Calculations on Hf3Pt2SSe9 (space group P3m1) with rVV10 yield a lowest optical-branch frequency at the BZ center (negative for an imaginary mode) of 12.89 cm-1.
With HSE, we obtain for Sr3CaSe8 (space group P2) (+0.8% uniaxial strain along [001]) a lowest optical-branch frequency at the BZ center (negative for an imaginary mode) of 52.82 cm-1.
With r²SCAN, we obtain for Cs₂HgBr (space group No. 63) a lowest optical-branch frequency at the BZ center (negative for an imaginary mode) of 13.23 cm-1.
Calculations on HfSiCSn (space group No. 160) with HSE yield a lowest optical-branch frequency at the BZ center (negative for an imaginary mode) of 21.51 cm-1.
Calculations on Na₂Ga₂OSe₃ (space group No. 5) (uniaxial strain ε = +0.5% along [010]) with GGA-PBEsol yield a lowest optical-branch frequency at the BZ center (negative for an imaginary mode) of 59.36 cm-1, a ⟨ε∞⟩ of 5.337 and a zero-frequency electronic refractive index (directional average) of 2.310.
With GGA-PBEsol, we obtain for Sr₂RuAlO₆ (space group No. 225) (remark: not the ground state) a lowest optical-branch frequency at the BZ center (negative for an imaginary mode) of 33.20 cm-1.
Calculations on AgAlSeTe (space group I212121) with r²SCAN yield a lowest optical-branch frequency at the BZ center (negative for an imaginary mode) of 25.55 cm-1, a ⟨ε∞⟩ of 6.847 and a zero-frequency electronic refractive index (directional average) of 2.617.
Calculations on K₂Na₂PbO₄ (space group No. 12) with HSE yield a lowest optical-branch frequency at the BZ center (negative for an imaginary mode) of 90.04 cm-1.
Calculations on AgAuS₂ (space group No. 12) (uniaxial strain ε = -1% along [100]) with rVV10 yield a lowest optical-branch frequency at the BZ center (negative for an imaginary mode) of 47.63 cm-1.
Calculations on BaHgGa₂Al (space group No. 119) with r²SCAN yield a lowest optical-branch frequency at the BZ center (negative for an imaginary mode) of 52.84 cm-1.
Calculations on ordered ZrTiGe₀.₅Si₀.₅ (space group No. 99) (under biaxial strain of -1% in the (001) plane) with HISS yield a lowest optical-branch frequency at the BZ center (negative for an imaginary mode) of 143.0 cm-1.
Calculations on LiLa₂CuO₂Se₂ (space group No. 115) with MACE-MPA-0 (machine-learned potential) yield a lowest optical-branch frequency at the BZ center (negative for an imaginary mode) of 56.39 cm-1.
Calculations on CaMg₅Se₆ (space group No. 12) with SevenNet-l3i5+D3(BJ) (machine-learned potential) yield a lowest optical-branch frequency at the BZ center (negative for an imaginary mode) of 88.70 cm-1.
Calculations on In₆PSb₅ (space group No. 21) (shear strain of +4.5% between the [100] and [010] directions) with GGA-PBEsol yield a lowest optical-branch frequency at the BZ center (negative for an imaginary mode) of 36.33 cm-1.
Calculations on ordered SrSn₂Te₂.₅S₀.₅ (space group No. 12) with r²SCAN yield a lowest optical-branch frequency at the BZ center (negative for an imaginary mode) of -79.03 cm-1.
Calculations on SrMg3La2 (space group P4/mmm) with MACE-MPA-0 (machine-learned potential) yield a lowest optical-branch frequency at the BZ center (negative for an imaginary mode) of 60.33 cm-1.
Calculations on TaMo5 (space group C2/m) with EAM (force field) yield a lowest optical-branch frequency at the BZ center (negative for an imaginary mode) of 135.4 cm-1.
Calculations on TaCrIr₆ (space group No. 123) with MACE-MPA-0 (machine-learned potential) yield a lowest optical-branch frequency at the BZ center (negative for an imaginary mode) of 107.7 cm-1.
Calculations on NbRhAg₂ (space group No. 123) with GGA-PBEsol yield a lowest optical-branch frequency at the BZ center (negative for an imaginary mode) of 86.48 cm-1.
Calculations on Ru5Ir (space group P-62m) with PET-MAD-S 1.6 (machine-learned potential) yield a lowest optical-branch frequency at the BZ center (negative for an imaginary mode) of 150.1 cm-1.
With GGA-PBEsol, we obtain for Mg2Cd2S3Se (space group P3m1) a lowest optical-branch frequency at the BZ center (negative for an imaginary mode) of 31.60 cm-1, a ⟨ε∞⟩ of 5.331 and a zero-frequency electronic refractive index (directional average) of 2.309.
Calculations on V₅Fe (space group No. 123) (using the Ta₅Fe cell parameters) with r²SCAN (remark: doubtful) yield a lowest optical-branch frequency at the BZ center (negative for an imaginary mode) of 55.08 cm-1.
With r²SCAN, we obtain for Na₂CdCl₂Br₂ (space group No. 139) a lowest optical-branch frequency at the BZ center (negative for an imaginary mode) of -79.37 cm-1, a ⟨ε∞⟩ of 2.884, a zero-frequency electronic refractive index (directional average) of 1.698 and a birefringence (ne − no) of 0.016.
Calculations on Ba₆S₅Te (space group No. 12) (shear strain of +2.25% between the [001] and [010] directions) with r²SCAN yield a lowest optical-branch frequency at the BZ center (negative for an imaginary mode) of 61.42 cm-1, a ⟨ε∞⟩ of 4.576 and a zero-frequency electronic refractive index (directional average) of 2.139.
Calculations on BaCrF₆ (space group No. 166) (under biaxial strain of +0.5% in the (0001) plane) with MACE-MPA-0 (machine-learned potential) yield a lowest optical-branch frequency at the BZ center (negative for an imaginary mode) of 46.29 cm-1.
With r²SCAN, we obtain for PbBi₂TiO₆ (space group No. 146) a lowest optical-branch frequency at the BZ center (negative for an imaginary mode) of 78.40 cm-1.
With PET-OMat-S (machine-learned potential), we obtain for Mg2SeTe (space group R3m) a lowest optical-branch frequency at the BZ center (negative for an imaginary mode) of 43.21 cm-1.
Calculations on BeCdZn2S4 (space group R3m) (-3% biaxial strain in the (0001) plane) with GGA-PBEsol yield a lowest optical-branch frequency at the BZ center (negative for an imaginary mode) of 39.04 cm-1, a ⟨ε∞⟩ of 6.155 and a zero-frequency electronic refractive index (directional average) of 2.481.
With SevenNet-l3i5 (machine-learned potential), we obtain for NaBiTi₂O₆ (space group No. 25) a lowest optical-branch frequency at the BZ center (negative for an imaginary mode) of 75.00 cm-1.
With DFT-LDA, we obtain for NaAlO2 (space group I-42d) a lowest optical-branch frequency at the BZ center (negative for an imaginary mode) of 156.5 cm-1.
With r²SCAN, we obtain for ordered GeS₀.₂₅Se₀.₅Te₀.₂₅ (space group No. 65) a lowest optical-branch frequency at the BZ center (negative for an imaginary mode) of -132.3 cm-1.
With r²SCAN+D3(BJ), we obtain for AlSCl (space group No. 12) a lowest optical-branch frequency at the BZ center (negative for an imaginary mode) of 75.91 cm-1, a lattice thermal conductivity (κxx + κyy + κzz)/3 at 300 K of 3.427 W/mK and a Tr(κL)/3 at 300 K with zero isotopic mass variance of 3.490 W/mK.